At the PBEsol level, Ti2TaC3 in #164 shows a volume of the conventional unit cell (6 atoms) of 61.63 Å³.
At the r2SCAN level, MgPdAu in Cmcm shows a volume of the conventional unit cell of 196.7 Å³ and a number of formula units Z of 4.
At the r2SCAN level, HfFe4P12 in #204 shows a volume of the conventional unit cell (Z = 2) of 458.7 Å³.
According to BEEF-vdW, Ag2Hg2GaAsSe6 in Cm has a volume of the conventional unit cell of 683.5 Å³, a number of atoms in the cell of 24 and a volume per atom of 28.48 Å³.
At the PBE level, InAuO in Cmme shows a volume of the conventional unit cell (12 atoms) of 259.0 Å³ and a volume per atom of 21.58 Å³.
At the EAM (force field) level, TiCoPtAl in #47 (remark: doubtful: it relaxed to a cell whose proportions differ from the given one's by over 8%) shows a volume of the conventional unit cell (Z = 1) of 58.66 Å³ and a volume per atom of 14.67 Å³.
At the PET-MAD-S 1.6 (machine-learned potential) level, ZrZnIn in P63/mmc shows a volume of the conventional unit cell (Z = 2) of 116.7 Å³ and a volume per atom of 19.44 Å³.
According to PET-MAD-S 1.6 (machine-learned potential), K2TiF6 in #164 has a volume of the conventional unit cell (9 atoms) of 129.2 Å³ and a volume per atom of 14.36 Å³.
According to r2SCAN, KNa2P in #59 has a volume of the conventional unit cell (Z = 2) of 223.9 Å³ and a volume per atom of 27.98 Å³.
At the PBEsol+U level, CdZn2S2Se in #44 shows a volume of the conventional unit cell (12 atoms) of 255.0 Å³ and a volume per atom of 21.25 Å³.
According to r2SCAN, NiRuAl2 in #225 has a volume of the conventional unit cell of 199.8 Å³ and a number of atoms in the cell of 16.
According to LDA, 3C-SiC in #216 has a volume of the conventional unit cell (8 atoms) of 80.60 Å³.
According to r2SCAN, GePH2 in #5 has a volume of the conventional unit cell of 595.8 Å³, a number of atoms in the cell of 32 and a volume per atom of 18.62 Å³.
At the r2SCAN level, NaB3Se5 in #33 shows a volume of the conventional unit cell (Z = 4) of 819.4 Å³.
At the RPBE level, SnSi2O6 in #21 shows a volume of the conventional unit cell of 300.5 Å³, a number of formula units Z of 2 and a volume per atom of 16.69 Å³.
At the PBEsol level, MnP-type PdSi in Pnma shows a volume of the conventional unit cell of 116.5 Å³ and a number of atoms in the cell of 8.